Computed values

PdCu4Ga (space group P-3m1) / r2SCAN / energy above hull: 83 meV/atom / cohesive energy: 3.89 eV/atom / states at Fermi level: 0.32 per eV per atom / unenhanced Sommerfeld coefficient: 4.50 mJ/(mol K²) / density: 9.49 g/cm³
La2IrAu (space group R-3m, #166) / r2SCAN / energy above hull: 39 meV/atom / cohesive energy: 5.46 eV/atom / states at Fermi level: 0.41 per eV per atom / unenhanced Sommerfeld coefficient: 3.84 mJ/(mol K²) / density: 9.89 g/cm³ / formation energy with spin-orbit coupling: -0.823 eV/atom
Sr2Cr2O5N (space group P4/mmm, #123) / r2SCAN+U / energy above hull: 252 meV/atom / states at Fermi level: 0.30 per eV per atom / unenhanced Sommerfeld coefficient: 7.0 mJ/(mol K²) / density: 5.53 g/cm³
Zr6C5 (space group C2/c, #15) / r2SCAN / energy above hull: 0.0 meV/atom / cohesive energy: 7.54 eV/atom / states at Fermi level: 0.26 per eV per atom / unenhanced Sommerfeld coefficient: 6.6 mJ/(mol K²) / density: 6.39 g/cm³
La2Ni2Cu (space group P4/mbm, #127) / r2SCAN / energy above hull: 74 meV/atom / cohesive energy: 4.39 eV/atom / states at Fermi level: 0.78 per eV per atom / unenhanced Sommerfeld coefficient: 9.25 mJ/(mol K²) / density: 7.41 g/cm³
Sc8CTe4S3 (space group R-3m, #166) / r2SCAN / energy above hull: 50 meV/atom / cohesive energy: 5.17 eV/atom / states at Fermi level: 0.37 per eV per atom / unenhanced Sommerfeld coefficient: 13.9 mJ/(mol K²) / density: 4.92 g/cm³ / formation energy with spin-orbit coupling: -1.555 eV/atom
ScZr2P (space group Cmcm) / r2SCAN / energy above hull: 35 meV/atom / cohesive energy: 5.59 eV/atom / states at Fermi level: 0.53 per eV per atom / unenhanced Sommerfeld coefficient: 5.04 mJ/(mol K²) / density: 5.30 g/cm³
zirconium(III) iodide (ZrI3) (space group P63/mcm, #193) / r2SCAN+rVV10 / energy above hull: 0.0 meV/atom / cohesive energy: 3.69 eV/atom / states at Fermi level: 0.35 per eV per atom / unenhanced Sommerfeld coefficient: 3.28 mJ/(mol K²) / density: 5.18 g/cm³ / formation energy with spin-orbit coupling: -1.091 eV/atom; vs observed: density = 5.18 g/cm³ (hexagonal), formation enthalpy = -431 kJ/mol (hexagonal)
MnNi2Ir (space group I-4m2, #119) / r2SCAN / energy above hull: 50 meV/atom / cohesive energy: 5.10 eV/atom / states at Fermi level: 0.72 per eV per atom / unenhanced Sommerfeld coefficient: 6.80 mJ/(mol K²) / density: 12.52 g/cm³ / formation energy with spin-orbit coupling: -0.190 eV/atom
BaSrFe2O6 (space group P4/mmm, #123) / r2SCAN+U / energy above hull: 26 meV/atom / states at Fermi level: 0.14 per eV per atom / unenhanced Sommerfeld coefficient: 3.2 mJ/(mol K²) / density: 6.03 g/cm³
LaZnSi2 (space group I41/amd, #141) / r2SCAN / energy above hull: 63 meV/atom / cohesive energy: 4.21 eV/atom / states at Fermi level: 0.32 per eV per atom / unenhanced Sommerfeld coefficient: 3.04 mJ/(mol K²) / density: 5.44 g/cm³
Ca3NiSi3 (space group C2/m, #12) / r2SCAN / energy above hull: 47 meV/atom / cohesive energy: 4.12 eV/atom / states at Fermi level: 0.40 per eV per atom / unenhanced Sommerfeld coefficient: 6.65 mJ/(mol K²) / density: 2.98 g/cm³